At the HSE06+SOC level, electrons in Ba2RuH6 [Fm-3m] shows a thermopower S with 1e+18 carriers/cm³ at 600 K of -752 μV K⁻¹, a thermopower S with 1e+19 carriers/cm³ at 600 K of -554 μV K⁻¹, a thermopower S with 1e+20 carriers/cm³ at 600 K of -355 μV K⁻¹ and a thermopower S with 1e+21 carriers/cm³ at 600 K of -156 μV K⁻¹.
According to r2SCAN+SOC, electrons in NaCu2NbS4 [Ama2] has a thermopower S with 1e+18 carriers/cm³ at 600 K of -718 μV K⁻¹, a thermopower S with 1e+19 carriers/cm³ at 600 K of -520 μV K⁻¹, a thermopower S with 1e+20 carriers/cm³ at 600 K of -323 μV K⁻¹ and a thermopower S with 1e+21 carriers/cm³ at 600 K of -137 μV K⁻¹.
According to r2SCAN+SOC, free carriers (electrons) in KBOC (K<sub>3</sub>B<sub>6</sub>O<sub>10</sub>Cl) [R3m, No. 160] has a thermopower S with 1e+18 carriers/cm³ at 600 K of -505 μV K⁻¹, a thermopower S with 1e+19 carriers/cm³ at 600 K of -309 μV K⁻¹ and a thermopower S with 1e+20 carriers/cm³ at 600 K of -132 μV K⁻¹.
According to r2SCAN+SOC, free holes in K<sub>2</sub>(HCO<sub>3</sub>)F·H<sub>2</sub>O [P2<sub>1</sub>/m, No. 11] (remark: The holes are so heavy that they may hop rather than move in bands, which the calculation assumes) has a thermopower S with 1e+18 carriers/cm³ at 600 K of 827 μV K⁻¹, a thermopower S with 1e+19 carriers/cm³ at 600 K of 629 μV K⁻¹, a thermopower S with 1e+20 carriers/cm³ at 600 K of 430 μV K⁻¹ and a thermopower S with 1e+21 carriers/cm³ at 600 K of 226 μV K⁻¹.
At the HSE06+SOC level, free carriers (electrons) in high-temperature monoclinic bismuth(III) phosphate shows a thermopower S with 1e+18 carriers/cm³ at 600 K of -756 μV K⁻¹, a thermopower S with 1e+19 carriers/cm³ at 600 K of -558 μV K⁻¹, a thermopower S with 1e+20 carriers/cm³ at 600 K of -361 μV K⁻¹ and a thermopower S with 1e+21 carriers/cm³ at 600 K of -172 μV K⁻¹.
According to r2SCAN+SOC, free holes in W<sub>7</sub>MoSe<sub>16</sub> [P-6m2, No. 187] (remark: The undoped crystal's own electrons and holes change the coefficient by 10 μV/K or more up to 10¹⁸ per cm³ at 900 K, and the second set's often at heavier doping and lower temperature too. Those values hang on the gap, and on giving electrons and holes the same relaxation time. r2SCAN usually makes a gap too narrow. HSE06 gives these bands a gap of 1.40 eV) has a thermopower S with 1e+18 carriers/cm³ at 600 K of 595 μV K⁻¹, a thermopower S with 1e+19 carriers/cm³ at 600 K of 399 μV K⁻¹, a thermopower S with 1e+20 carriers/cm³ at 600 K of 217 μV K⁻¹ and a thermopower S with 1e+21 carriers/cm³ at 600 K of 73 μV K⁻¹.
According to r2SCAN+SOC, free carriers (electrons) in Ba<sub>2</sub>YAuO<sub>6</sub> [Fm-3m, No. 225] has a thermopower S with 1e+18 carriers/cm³ at 600 K of -723 μV K⁻¹, a thermopower S with 1e+19 carriers/cm³ at 600 K of -525 μV K⁻¹, a thermopower S with 1e+20 carriers/cm³ at 600 K of -328 μV K⁻¹ and a thermopower S with 1e+21 carriers/cm³ at 600 K of -144 μV K⁻¹.
According to r2SCAN+SOC, free holes in aluminum orthovanadate (AlVO<sub>4</sub>) [P6<sub>3</sub>mc, No. 186] has a thermopower S with 1e+18 carriers/cm³ at 600 K of 828 μV K⁻¹, a thermopower S with 1e+19 carriers/cm³ at 600 K of 630 μV K⁻¹, a thermopower S with 1e+20 carriers/cm³ at 600 K of 432 μV K⁻¹ and a thermopower S with 1e+21 carriers/cm³ at 600 K of 234 μV K⁻¹.
According to r2SCAN+SOC, free holes in BiAlTeO<sub>6</sub> [P312, No. 149] has a thermopower S with 1e+18 carriers/cm³ at 600 K of 605 μV K⁻¹, a thermopower S with 1e+19 carriers/cm³ at 600 K of 408 μV K⁻¹, a thermopower S with 1e+20 carriers/cm³ at 600 K of 222 μV K⁻¹ and a thermopower S with 1e+21 carriers/cm³ at 600 K of 106 μV K⁻¹.
At the r2SCAN+SOC level, free holes in Ba<sub>2</sub>ZnBiAs [P2<sub>1</sub>/m, No. 11] (remark: The undoped crystal's own electrons and holes change the coefficient by 10 μV/K or more up to 10¹⁸ per cm³ at 600 K and up to 10¹⁹ at 900 K, and the second set's often at heavier doping and lower temperature too. Those values hang on the gap, and on giving electrons and holes the same relaxation time. r2SCAN usually makes a gap too narrow. HSE06 gives these bands a gap of 0.57 eV) shows a thermopower S with 1e+18 carriers/cm³ at 600 K of 250 μV K⁻¹, a thermopower S with 1e+19 carriers/cm³ at 600 K of 241 μV K⁻¹ and a thermopower S with 1e+20 carriers/cm³ at 600 K of 102 μV K⁻¹.
According to r2SCAN+SOC, free carriers (electrons) in CaLaCuSe<sub>2</sub>S [Cmcm, No. 63] has a thermopower S with 1e+18 carriers/cm³ at 600 K of -566 μV K⁻¹, a thermopower S with 1e+19 carriers/cm³ at 600 K of -368 μV K⁻¹, a thermopower S with 1e+20 carriers/cm³ at 600 K of -180 μV K⁻¹ and a thermopower S with 1e+21 carriers/cm³ at 600 K of -50 μV K⁻¹.
At the r2SCAN+SOC level, free holes in SrGe<sub>2</sub>O<sub>5</sub> [C2/c, No. 15] shows a thermopower S with 1e+18 carriers/cm³ at 600 K of 782 μV K⁻¹, a thermopower S with 1e+19 carriers/cm³ at 600 K of 584 μV K⁻¹, a thermopower S with 1e+20 carriers/cm³ at 600 K of 386 μV K⁻¹ and a thermopower S with 1e+21 carriers/cm³ at 600 K of 189 μV K⁻¹.
At the r2SCAN+SOC level, free holes in In<sub>2</sub>O(AsO<sub>4</sub>) [P-1, No. 2] shows a thermopower S with 1e+18 carriers/cm³ at 600 K of 772 μV K⁻¹, a thermopower S with 1e+19 carriers/cm³ at 600 K of 574 μV K⁻¹, a thermopower S with 1e+20 carriers/cm³ at 600 K of 376 μV K⁻¹ and a thermopower S with 1e+21 carriers/cm³ at 600 K of 181 μV K⁻¹.
At the HSE06+SOC level, free carriers (electrons) in Mo<sub>2</sub>SeS<sub>3</sub> [P3m1, No. 156] shows a thermopower S with 1e+18 carriers/cm³ at 600 K of -599 μV K⁻¹, a thermopower S with 1e+19 carriers/cm³ at 600 K of -401 μV K⁻¹, a thermopower S with 1e+20 carriers/cm³ at 600 K of -208 μV K⁻¹ and a thermopower S with 1e+21 carriers/cm³ at 600 K of -89 μV K⁻¹.
At the r2SCAN+SOC level, free holes in BaCa<sub>2</sub>As<sub>2</sub> [P-3m1, No. 164] shows a thermopower S with 1e+18 carriers/cm³ at 600 K of 796 μV K⁻¹, a thermopower S with 1e+19 carriers/cm³ at 600 K of 598 μV K⁻¹, a thermopower S with 1e+20 carriers/cm³ at 600 K of 401 μV K⁻¹ and a thermopower S with 1e+21 carriers/cm³ at 600 K of 212 μV K⁻¹.
At the HSE06+SOC level, holes in BaHf(PO4)2 [P-3m1] (remark: The holes are so heavy that they may hop rather than move in bands, which the calculation assumes) shows a thermopower S with 1e+18 carriers/cm³ at 600 K of 858 μV K⁻¹, a thermopower S with 1e+19 carriers/cm³ at 600 K of 659 μV K⁻¹, a thermopower S with 1e+20 carriers/cm³ at 600 K of 461 μV K⁻¹ and a thermopower S with 1e+21 carriers/cm³ at 600 K of 262 μV K⁻¹.